Calculated properties

r²SCAN gives TbIr₂Si₂ [#129] an ω_p of 4.11 eV, an rms Fermi velocity ⟨v_F²⟩^(1/2) of 4.96 ×10⁵ m/s, a ρ_0λ product of 15.6 ×10⁻¹⁶ Ω m², a minimum plasma energy ħω_p of 2.32 eV, a Drude plasma energy (maximum over directions) of 4.76 eV and a ρ_0λ along the best axis of 12.0 ×10⁻¹⁶ Ω m².
r2SCAN+rVV10 gives Y₅Te₄Se [#139] an ω_p of 3.78 eV, an rms Fermi velocity ⟨v_F²⟩^(1/2) of 5.76 ×10⁵ m/s, a ρ_0λ product of 21.9 ×10⁻¹⁶ Ω m², a minimum plasma energy ħω_p of 1.18 eV, a Drude plasma energy (maximum over directions) of 4.55 eV and a ρ_0λ along the best axis of 15.3 ×10⁻¹⁶ Ω m².
r²SCAN predicts that Nb₆NiC₄ [#63] has an ω_p of 2.40 eV, an rms Fermi velocity ⟨v_F²⟩^(1/2) of 2.36 ×10⁵ m/s, a ρ_0λ product of 22.5 ×10⁻¹⁶ Ω m², a minimum plasma energy ħω_p of 1.87 eV, a Drude plasma energy (maximum over directions) of 2.94 eV and a ρ_0λ along the best axis of 15.9 ×10⁻¹⁶ Ω m².
r2SCAN+rVV10 gives Ba₃In₄Bi₄ [#71] an ω_p of 2.83 eV, an rms Fermi velocity ⟨v_F²⟩^(1/2) of 6.56 ×10⁵ m/s, a ρ_0λ product of 43.5 ×10⁻¹⁶ Ω m², a minimum plasma energy ħω_p of 2.00 eV, a Drude plasma energy (maximum over directions) of 3.28 eV and a ρ_0λ along the best axis of 32.6 ×10⁻¹⁶ Ω m².
r²SCAN predicts that Sr₂Rh₄GeBi₃ [#115] has an ω_p of 3.97 eV, an rms Fermi velocity ⟨v_F²⟩^(1/2) of 4.95 ×10⁵ m/s, a ρ_0λ product of 16.0 ×10⁻¹⁶ Ω m², a minimum plasma energy ħω_p of 2.86 eV, a Drude plasma energy (maximum over directions) of 4.42 eV and a ρ_0λ along the best axis of 12.4 ×10⁻¹⁶ Ω m².
r²SCAN predicts that LaRh₂Sn [#59] has an ω_p of 3.42 eV, an rms Fermi velocity ⟨v_F²⟩^(1/2) of 4.30 ×10⁵ m/s, a ρ_0λ product of 21.3 ×10⁻¹⁶ Ω m², a minimum plasma energy ħω_p of 1.40 eV, a Drude plasma energy (maximum over directions) of 4.71 eV and a ρ_0λ along the best axis of 11.9 ×10⁻¹⁶ Ω m².
r²SCAN gives MgTiIr2 [P4/mmm] an ω_p of 2.22 eV, an rms Fermi velocity ⟨v_F²⟩^(1/2) of 4.08 ×10⁵ m/s, a ρ_0λ product of 50.1 ×10⁻¹⁶ Ω m², a minimum plasma energy ħω_p of 0.93 eV, a Drude plasma energy (maximum over directions) of 2.63 eV and a ρ_0λ along the best axis of 35.9 ×10⁻¹⁶ Ω m².
r²SCAN gives SrPt3P [Cmcm] an ω_p of 3.51 eV, an rms Fermi velocity ⟨v_F²⟩^(1/2) of 4.34 ×10⁵ m/s, a ρ_0λ product of 18.4 ×10⁻¹⁶ Ω m², a minimum plasma energy ħω_p of 2.64 eV, a Drude plasma energy (maximum over directions) of 4.27 eV and a ρ_0λ along the best axis of 12.5 ×10⁻¹⁶ Ω m².
r²SCAN predicts that YFe₂C₂ [#70] has an ω_p of 3.10 eV, an rms Fermi velocity ⟨v_F²⟩^(1/2) of 2.60 ×10⁵ m/s, a ρ_0λ product of 14.8 ×10⁻¹⁶ Ω m², a minimum plasma energy ħω_p of 2.46 eV, a Drude plasma energy (maximum over directions) of 3.95 eV and a ρ_0λ along the best axis of 9.61 ×10⁻¹⁶ Ω m².
r²SCAN gives Ti₅GaAl₄ [#123] an ω_p of 4.80 eV, an rms Fermi velocity ⟨v_F²⟩^(1/2) of 4.30 ×10⁵ m/s, a ρ_0λ product of 9.73 ×10⁻¹⁶ Ω m², a minimum plasma energy ħω_p of 4.16 eV, a Drude plasma energy (maximum over directions) of 5.09 eV and a ρ_0λ along the best axis of 8.43 ×10⁻¹⁶ Ω m².
r²SCAN gives Sr2ZnTaO6 [P21/c] an ω_p of 2.00 eV, an rms Fermi velocity ⟨v_F²⟩^(1/2) of 2.54 ×10⁵ m/s, a ρ_0λ product of 35.5 ×10⁻¹⁶ Ω m², a minimum plasma energy ħω_p of 1.96 eV, a Drude plasma energy (maximum over directions) of 2.02 eV and a ρ_0λ along the best axis of 34.5 ×10⁻¹⁶ Ω m².
r²SCAN gives Co₂VIn [#123] an ω_p of 2.12 eV, an rms Fermi velocity ⟨v_F²⟩^(1/2) of 2.06 ×10⁵ m/s, a ρ_0λ product of 29.8 ×10⁻¹⁶ Ω m², a minimum plasma energy ħω_p of 1.35 eV, a Drude plasma energy (maximum over directions) of 2.41 eV and a ρ_0λ along the best axis of 21.7 ×10⁻¹⁶ Ω m².